{"formula": "thallium pentaphosphide (TlP₅)", "sg": "Pmc2₁", "xc": "DFT-r2SCAN", "electron band mass [m_e]": 0.91}
{"formula": "Sr₆ZnN", "sg": "C2/m", "xc": "r2SCAN+rVV10", "average volume per atom [Å3/atom]": 39.4}
{"formula": "ScTaC₂", "sg": "R3̄m", "xc": "DFT-r2SCAN", "absorptive part ε2 of the interband dielectric function averaged from 800 to 2500 nm": 24}
{"formula": "Hf₃Pt₅", "sg": "Pbam", "xc": "r2SCAN+rVV10", "remark": "doubtful: the average over energy may be far from the value at the Fermi level itself, and can even change the other way", "DOS within ~0.4 eV of EF [states/eV per atom]": 0.444}